{"compound": "Ge3Sb4O12", "space_group": "I-43d", "system": "(110) surface, ending in O over half a plane of Sb, O and Ge", "method": "r2SCAN", "surface energy [J/m2]": 0.71}
{"compound": "Zr3GeO(110) slab", "space_group": "Cmcm", "system": "10.1 Å film", "method": "SevenNet-0 (machine-learned potential)", "surface energy [J/m2]": 1.39}
{"compound": "CsTlF4(101) slab", "space_group": "Pbcm", "method": "r2SCAN", "surface energy [J/m2]": 0.31}
{"compound": "Ba2Sc2Bi2S(103) slab", "space_group": "I4/mmm", "system": "terminated by half a layer of ScS, with Bi beneath", "method": "r2SCAN+rVV10", "surface energy [J/m2]": 0.73}
{"compound": "Zr9O2N4(11-23) slab", "space_group": "P-3c1", "method": "PBEsol", "surface energy [J/m2]": 2.01}
{"compound": "L12 Ni3Ge(111) slab", "space_group": "Pm-3m", "system": "Ni3Ge-terminated, with Ni3Ge beneath", "method": "r2SCAN", "surface energy [J/m2]": 1.81}
{"compound": "BaSnF4", "space_group": "P4/nmm", "system": "(001) surface", "method": "r2SCAN+rVV10", "surface energy [J/m2]": 0.16}
{"compound": "Cu3Co2Se4(221) slab", "space_group": "P-42m", "method": "r2SCAN", "surface energy [J/m2]": 0.46}
{"compound": "Ni3Cu", "space_group": "R-3m", "system": "(10-11) surface, ending in half a plane of Cu over Ni", "method": "r2SCAN", "surface energy [J/m2]": 2.22}
{"compound": "Ag8Ru8O27(111) slab", "space_group": "Pm", "method": "r2SCAN", "surface energy [J/m2]": 0.74}
{"compound": "Ca4Al2Si2O11", "space_group": "C2", "system": "(100) surface", "method": "r2SCAN", "surface energy [J/m2]": 1.44}
{"compound": "A15 Nb3Sn(100) slab", "space_group": "Pm-3n", "method": "r2SCAN", "surface energy [J/m2]": 2.05}
{"compound": "SrCu2Sn2(100) slab", "space_group": "C2/m", "system": "terminated by half a layer of Sr, with Sn beneath", "method": "r2SCAN", "surface energy [J/m2]": 0.80}
{"compound": "LaCo2GeN(110) slab", "space_group": "Cmcm", "method": "r2SCAN", "surface energy [J/m2]": 1.45}
{"compound": "Sc2CuSe(110) slab", "space_group": "Cmcm", "system": "10.8 Å film", "method": "r2SCAN", "surface energy [J/m2]": 1.36}
{"compound": "YbZn2As2(0001) slab", "space_group": "P-3m1", "system": "Zn-terminated, with As beneath", "method": "r2SCAN", "surface energy [J/m2]": 0.53}
{"compound": "TaMn3(0001) slab", "space_group": "P3m1", "method": "r2SCAN", "surface energy [J/m2]": 2.32}
{"compound": "Cu(NO3)2(10-11) slab", "space_group": "R-3", "method": "r2SCAN+U+rVV10", "remark": "perhaps lowered by a distortion", "surface energy [J/m2]": 0.27}
{"compound": "LaCuOSe(100) slab", "space_group": "P4/nmm", "system": "LaCuOSe-terminated, with LaCuOSe beneath", "method": "r2SCAN", "surface energy [J/m2]": 0.81}
{"compound": "NiGeO3", "space_group": "R-3", "system": "(0001) surface, 18.2 Å film", "method": "vdW-DF-cx", "remark": "doubtful: it includes the strain energy of another functional's geometry", "surface energy [J/m2]": 1.19}
{"compound": "B8O3S6(100) slab", "space_group": "C2", "method": "r2SCAN+rVV10", "surface energy [J/m2]": 0.98}
{"compound": "AuCd-type NbPt(001) slab", "system": "Pt-terminated, with Nb beneath", "method": "r2SCAN", "surface energy [J/m2]": 2.11}
{"compound": "Ca5Rh2(110) slab", "space_group": "C2/c", "system": "Ca-terminated, with Rh beneath", "method": "r2SCAN", "surface energy [J/m2]": 0.79}
{"compound": "TlBi2F7(010) slab", "space_group": "Cmmm", "method": "r2SCAN+rVV10", "surface energy [J/m2]": 0.19}
{"compound": "Ta2Be3Zn(10-11) slab", "space_group": "R-3m", "method": "r2SCAN+rVV10", "surface energy [J/m2]": 2.84}
{"compound": "Cs2CuAuCl6(100) slab", "space_group": "I4/mmm", "system": "14.2 Å film", "method": "r2SCAN+SOC", "surface energy [J/m2]": 0.15}
{"compound": "Pb2TeO5(10-1) slab", "space_group": "C2/c", "method": "r2SCAN+rVV10", "surface energy [J/m2]": 0.67}
{"compound": "CaSb2F8(110) slab", "space_group": "C2/m", "system": "F-terminated, with F and Sb beneath", "method": "r2SCAN+rVV10", "surface energy [J/m2]": 0.28}
{"compound": "Cs2GeBr6(110) slab", "space_group": "Fm-3m", "system": "15.1 Å film", "method": "r2SCAN+SOC", "remark": "doubtful: it includes the strain energy of another functional's geometry", "surface energy [J/m2]": 0.11}
{"compound": "Ti4CuO2(10-12) slab", "space_group": "P-3m1", "method": "r2SCAN", "surface energy [J/m2]": 1.66}
{"compound": "AuCu5", "space_group": "Cmmm", "system": "(100) surface, 3.7 Å film", "method": "EAM (force field)", "surface energy [J/m2]": 1.48}
{"compound": "Ti4Ga5Al", "space_group": "P4/m", "system": "(100) surface", "method": "r2SCAN", "surface energy [J/m2]": 1.69}